| Crystal | Space group | Theory | Shear elastic modulus [GPa] | Young's modulus E [GPa] |
|---|---|---|---|---|
| Cu₁₄CoGa₅S₂₀ | I4̄, tetragonal | DFT-r2SCAN | 28 | 77 |
| KLiBeO₂ | C2/c, monoclinic | DFT-r2SCAN | 53 | 133 |